With r2SCAN meta-GGA, we obtain for KB6 (space group Pm-3m) a cell volume of 74.66 Å³ and a number of atoms in the cell of 7.

Calculations on As2S5 (space group P21/c) with r2SCAN meta-GGA yield a volume of the unit cell (Z = 4) of 794.9 Å³ and a volume per atom of 28.39 Å³.

Calculations on Y$_{2}$SbTe (space group #12) with HISS yield a volume of the unit cell of 234.9 Å³ and a number of formula units Z of 2.

With r2SCAN+rVV10, we obtain for Sb2Te3 (space group P-3m1) a volume of the unit cell (5 atoms) of 167.8 Å³ and a volume per atom of 33.55 Å³.

Calculations on Sr5Ge2N6 (space group C2/c) with HSE06 hybrid DFT yield a conventional cell volume of 904.3 Å³ and a number of formula units Z of 4.

Calculations on Ti$_{3}$ZrSe$_{6}$Te$_{2}$ (space group #6) with PBE+D3(BJ) yield a cell volume of 272.7 Å³ and a number of formula units Z of 1.

Calculations on CaP2 (space group P21/m) with r2SCAN meta-GGA yield a conventional cell volume of 122.4 Å³, a number of atoms in the cell of 6 and a volume per atom of 20.40 Å³.

Calculations on HgPbS$_{2}$ (space group #115) with WC yield a conventional cell volume of 119.7 Å³, a number of atoms in the cell of 4 and a volume per atom of 29.94 Å³.

With GGA-PBEsol, we obtain for Pd$_{2}$CuAgSn$_{8}$ (space group #139) a volume of the conventional unit cell (24 atoms) of 546.5 Å³ and a volume per atom of 22.77 Å³.

Calculations on MgZn$_{5}$S$_{4}$Te$_{2}$ (space group #156) with PET-MAD-S 1.6 (machine-learned potential) yield a unit cell volume of 275.9 Å³ and a number of formula units Z of 1.

Calculations on PdNi5Te6Se2 (space group R3m) with r2SCAN meta-GGA yield a unit cell volume (hexagonal axes, 42 atoms) of 889.0 Å³.

Calculations on SrTiO3 (space group P4mm) with GGA-PBEsol yield a unit cell volume (5 atoms) of 59.31 Å³ and a volume per atom of 11.86 Å³.

With r2SCAN meta-GGA, we obtain for CsCaHfF$_{7}$ (space group #63) a conventional cell volume (Z = 4) of 672.8 Å³.

Calculations on Mg$_{3}$TeO$_{6}$ (magnesium orthotellurate) (space group #146) with HSE06 hybrid DFT yield a unit cell volume (hexagonal axes) of 316.5 Å³, a number of atoms in the cell of 30 and a volume per atom of 10.55 Å³.

With DFT-LDA, we obtain for KCu4In6 (space group P-6m2) a volume of the conventional unit cell of 213.6 Å³, a number of formula units Z of 1 and a volume per atom of 19.41 Å³.

Calculations on Ti$_{3}$WCo$_{2}$Ge$_{3}$ (space group #38) with GGA-PBEsol yield a unit-cell volume (18 atoms) of 251.9 Å³.